First-principles data

formula & space group & case & functional & mean lateral strain ε$_{lat}$ [%] \\
\hline
3R-niobium diselenide & - & -1.5% [11$\bar{2}$0] uniaxial strain & r2SCAN+D3(BJ) & 0.340 \\
SnSi$_{3}$ & P$\bar{3}$m1 & +1.5% [0001] uniaxial strain & r²SCAN & -0.211 \\
Hf5Mn4Cu & P4/mmm & +2.4% uniaxial strain along [110] & PBEsol & -0.831 \\
Cd$_{3}$Zn$_{5}$Se$_{4}$Te$_{4}$ & R3m & -0.75% [0001] uniaxial strain & r²SCAN & 0.209 \\
Tl$_{4}$SnSe$_{8}$ & R3m & -0.75% [0001] uniaxial strain & r²SCAN & 0.221 \\
Na$_{2}$GeMoN$_{4}$ & I$\bar{4}$ & -1.6% [001] uniaxial strain & r²SCAN & 0.564 \\
MgMnSi & P4/nmm & +1.2% uniaxial strain along [001] & PBEsol & -0.263 \\